DFT results

r²SCAN+rVV10 predicts that Tc3S2Br5 (R3, rhombohedral) has a unit-cell volume (hexagonal axes, Z = 6) of 1727 Å³.
SevenNet-l3i5 (machine-learned potential) predicts that Zn2CdS2Se (Imm2, orthorhombic) has a unit cell volume (12 atoms) of 277.6 Å³ and a volume per atom of 23.13 Å³.
MACE-MPA-0 (machine-learned potential) gives ordered ZnSnP1.5Sb0.5 (C2, monoclinic) a cell volume of 404.1 Å³ and a number of atoms in the cell of 16.
GGA-PBEsol predicts that hexagonal indium mononitride has a unit cell volume of 61.59 Å³ and a number of formula units Z of 2.
PET-OMAD-S (machine-learned potential) gives SnPb3S4 (R-3m, rhombohedral) a unit cell volume (hexagonal axes, Z = 3) of 604.5 Å³ and a volume per atom of 25.19 Å³.
HSE predicts that Li2NaAsBr6 (R-3, rhombohedral) has a volume of the unit cell (hexagonal axes) of 827.3 Å³, a number of formula units Z of 3 and a volume per atom of 27.58 Å³.
LDA gives FeLiNa2H6 (P-3m1, trigonal) a volume of the unit cell (Z = 1) of 101.7 Å³.
vdW-DF-cx predicts that Sn2CdCaLi4 (R-3m, rhombohedral) has a cell volume V (hexagonal axes) of 483.6 Å³, a number of atoms in the cell of 24 and a volume per atom of 20.15 Å³.
r²SCAN gives Bi2Sr2O2S3 (C2/m, monoclinic) a unit cell volume (Z = 2) of 411.8 Å³.
LDA gives GaInAl3N5 (R3m, rhombohedral) a unit cell volume (hexagonal axes) of 273.5 Å³, a number of formula units Z of 3 and a volume per atom of 9.118 Å³.
r²SCAN gives Cu3SbF12 (Im-3m, cubic) a cell volume of 465.3 Å³ and a number of formula units Z of 2.
GGA-PBE predicts that Au2PbPBi (Amm2, orthorhombic) has a cell volume V of 577.1 Å³ and a number of formula units Z of 4.